First-principles data

Task: estimate the DFT-PBEsol result for BeZn3Te4 (space group P-43m) (+1.5% biaxial strain in the (111) plane) (remark: without LO-TO splitting).
Answer: top zone-centre optical mode 426 cm⁻¹

Q: What does SevenNet-l3i5 (machine-learned potential) give for NbW5 (space group P-3m1) (remark: without LO-TO splitting)?
A: The top zone-centre optical mode is 197 cm⁻¹.

Task: estimate the PET-OMAD-S (machine-learned potential) result for Pb4SnSe3Te2 (space group I4mm) (remark: without LO-TO splitting).
Answer: top zone-centre optical mode 138 cm⁻¹

Q: What does r2SCAN+rVV10 give for MgIn2Te4 (magnesium indium telluride) (space group R-3m) (remark: without LO-TO splitting)?
A: The top zone-centre optical mode is 228 cm⁻¹.

Task: estimate the DFT-r2SCAN result for Cu2InBS4 (space group I-4) (remark: without LO-TO splitting).
Answer: top zone-centre optical mode 583 cm⁻¹

Task: estimate the PET-MAD-S 1.6 (machine-learned potential) result for ordered Hg0.2Mg0.8Te (space group R3m) (remark: without LO-TO splitting).
Answer: top zone-centre optical mode 286 cm⁻¹

Task: estimate the PET-MAD-S 1.6 (machine-learned potential) result for HfRuN (space group P4/nmm) (remark: without LO-TO splitting).
Answer: top zone-centre optical mode 648 cm⁻¹

Task: estimate the DFT (LDA) result for Sb2S2Se (space group R-3m) (-0.75% biaxial strain in the (0001) plane) (remark: doubtful: it relaxed to a cell whose proportions differ from the given one's by over 8%; without LO-TO splitting).
Answer: top zone-centre optical mode 283 cm⁻¹

Q: What does r2SCAN+rVV10 give for Sr3TaP3O (space group Pnma) (remark: without LO-TO splitting)?
A: The top zone-centre optical mode is 676 cm⁻¹.

Task: estimate the r2SCAN+rVV10 result for SrCuPS4 (space group I-4) (remark: without LO-TO splitting).
Answer: top zone-centre optical mode 525 cm⁻¹

Task: estimate the DFT-r2SCAN result for CsAg2ScP2O8 (space group P-3m1) (remark: without LO-TO splitting).
Answer: top zone-centre optical mode 1143 cm⁻¹

Q: What does DFT-r2SCAN give for InAl5N4As2 (space group R3) (+0.8% biaxial strain in the (0001) plane) (remark: without LO-TO splitting)?
A: The top zone-centre optical mode is 795 cm⁻¹.

Task: estimate the r2SCAN+rVV10 result for cubic perovskite cesium europium chloride (remark: without LO-TO splitting).
Answer: top zone-centre optical mode 245 cm⁻¹

Q: What does MACE-MPA-0 (machine-learned potential) give for ordered Hf0.5Ti0.5Al3 (space group P4/mmm) (remark: without LO-TO splitting)?
A: The top zone-centre optical mode is 324 cm⁻¹.

Task: estimate the r2SCAN+U+rVV10 result for Mn4SiO4(TeO3)Cl2 (space group P21/m) (remark: without LO-TO splitting).
Answer: top zone-centre optical mode 940 cm⁻¹

Q: What does DFT-r2SCAN give for SrGa2O4 (strontium gallate) (space group P21) (remark: without LO-TO splitting)?
A: The top zone-centre optical mode is 790 cm⁻¹.